{"compound": "Rb2NaInI4 (rubidium sodium indium iodide)", "space_group": "P2/m", "method": "r2SCAN+rVV10", "electron effective mass m* [m_e]": 0.59}
{"compound": "C14H11EuN2O11", "space_group": "P-1", "method": "HSE", "calculated energy gap [eV]": 2.87}
{"compound": "IrSbS4", "space_group": "C2/m", "system": "T = 300 K", "method": "r2SCAN+rVV10", "phonon frequency below which 50% of the heat is carried [cm^-1]": 71, "phonon frequency below which 90% of the heat is carried [cm^-1]": 134}
{"compound": "Pd3Ge4 (palladium germanide)", "space_group": "R-3m", "method": "r²SCAN", "V/N [Å^3/atom]": 17.4}
{"compound": "Li2SiTe3", "space_group": "Imm2", "method": "TM", "formation energy [eV/atom]": -0.51}
{"compound": "Ba2Ca2As2O", "space_group": "I4/mmm", "system": "p-type transport", "method": "r2SCAN with spin–orbit coupling", "remark": "The undoped crystal's own electrons and holes change the coefficient by 10 μV/K or more up to 10¹⁸ per cm³ at 900 K, and the second set's often at heavier doping and lower temperature too. Those values hang on the gap, and on giving electrons and holes the same relaxation time. r2SCAN usually makes a gap too narrow. HSE06 gives these bands a gap of 0.97 eV", "Seebeck coefficient S at T = 300 K and doping concentration 1e+18 cm⁻³ [μV K⁻¹]": 379, "Seebeck coefficient S at T = 300 K and doping concentration 1e+19 cm⁻³ [μV K⁻¹]": 193, "Seebeck coefficient S at T = 300 K and doping concentration 1e+20 cm⁻³ [μV K⁻¹]": 69, "Seebeck coefficient S at T = 300 K and doping concentration 1e+21 cm⁻³ [μV K⁻¹]": 20}
{"compound": "LiCu2PSe4", "space_group": "I-42m", "method": "r²SCAN", "electron effective mass m* [m_e]": 1.20}
{"compound": "Rb3Cl2F", "space_group": "Immm", "method": "r2SCAN with spin–orbit coupling", "Eg (r2SCAN+SOC) [eV]": 5.53}